{"formula": "Li5Ni3Ti2O10", "sg": "P-1", "xc": "r²SCAN+U", "cell volume V [Å³]": 176.2, "number of formula units Z": 1, "volume per atom [Å³]": 8.810}
{"formula": "HfCoP", "sg": "Pnma", "xc": "r2SCAN meta-GGA", "cell volume (Z = 4) [Å³]": 160.7}
{"formula": "Al2NP", "sg": "P3m1", "xc": "optB88-vdW", "unit-cell volume (4 atoms) [Å³]": 61.05, "volume per atom [Å³]": 15.26}
{"formula": "K6O2Se", "sg": "P-31m", "xc": "HSE06 hybrid DFT", "unit cell volume [Å³]": 290.8, "number of formula units Z": 1}
{"formula": "AlBO3", "sg": "C2/c", "xc": "r2SCAN meta-GGA", "unit cell volume [Å³]": 425.2, "number of atoms in the cell": 40}
{"formula": "Mo5N4", "sg": "Cmmm", "xc": "r2SCAN meta-GGA", "cell volume (18 atoms) [Å³]": 209.7}
{"formula": "SrLaPd2Sb2", "sg": "P-3m1", "xc": "SevenNet-l3i5 (machine-learned potential)", "cell volume V [Å³]": 159.0, "number of atoms in the cell": 6}
{"formula": "delafossite CuRhO2", "xc": "PET-MAD-S 1.6 (machine-learned potential)", "conventional cell volume (hexagonal axes) [Å³]": 140.5, "number of formula units Z": 3}
{"formula": "Ba4Ti3SnO12", "sg": "P6_3mc", "xc": "r²SCAN+rVV10", "cell volume V [Å³]": 533.6, "number of atoms in the cell": 40}
{"formula": "Zn2Al3Sb3Te2", "sg": "C2", "xc": "r2SCAN meta-GGA", "volume of the conventional unit cell [Å³]": 583.4, "number of formula units Z": 2}
{"formula": "TiMo3Al2C2", "sg": "P3m1", "xc": "DFT (PBEsol)", "cell volume [Å³]": 104.5, "number of formula units Z": 1, "volume per atom [Å³]": 13.07}
{"formula": "KCaClBr2", "sg": "Cmcm", "xc": "SevenNet-0 (machine-learned potential)", "unit cell volume (Z = 4) [Å³]": 638.8, "volume per atom [Å³]": 31.94}
{"formula": "GeS", "sg": "R3m", "xc": "optB86b-vdW", "unit-cell volume (hexagonal axes, Z = 3) [Å³]": 122.0}
{"formula": "Ti6Ga2N", "sg": "I4/mmm", "xc": "MACE-MPA-0 (machine-learned potential)", "remark": "doubtful", "cell volume V (Z = 2) [Å³]": 270.1}
{"formula": "MgGaPd2", "sg": "Fm-3m", "xc": "HSE06 hybrid DFT", "cell volume (16 atoms) [Å³]": 240.2}
{"formula": "PbHg2S3", "sg": "P3m1", "xc": "DFT (PBEsol)", "remark": "doubtful: two programs disagree under PBEsol", "unit cell volume [Å³]": 169.3, "number of atoms in the cell": 6}
{"formula": "Sr3V2O6", "sg": "C2/m", "xc": "PBE+U", "conventional cell volume [Å³]": 320.3, "number of atoms in the cell": 22, "volume per atom [Å³]": 14.56}
{"formula": "TiPt3Au2", "sg": "Cmmm", "xc": "r2SCAN meta-GGA", "conventional cell volume [Å³]": 190.3, "number of formula units Z": 2}
{"formula": "Ag2CdGeS2Te2", "sg": "Fmm2", "xc": "DFT-LDA", "unit cell volume (32 atoms) [Å³]": 829.0}
{"formula": "VMoWS4", "sg": "Cm", "xc": "DFT (PBEsol)", "remark": "not the ground state", "volume of the unit cell [Å³]": 214.2, "number of formula units Z": 2}
{"formula": "ordered Ge0.2Sn0.8C", "sg": "R3m", "xc": "PET-OMAD-S (machine-learned potential)", "conventional cell volume (hexagonal axes) [Å³]": 466.3, "number of atoms in the cell": 30, "volume per atom [Å³]": 15.54}
{"formula": "KSc24B12Sb6N15", "sg": "P-31m", "xc": "DFT (PBEsol)", "conventional cell volume (Z = 1) [Å³]": 798.1}
{"formula": "LiRhS2", "sg": "P-3m1", "xc": "PET-OMat-S (machine-learned potential)", "conventional cell volume (4 atoms) [Å³]": 63.52}
{"formula": "VSnSe4", "sg": "C2/m", "xc": "rev-vdW-DF2", "unit-cell volume [Å³]": 276.3, "number of atoms in the cell": 12, "volume per atom [Å³]": 23.02}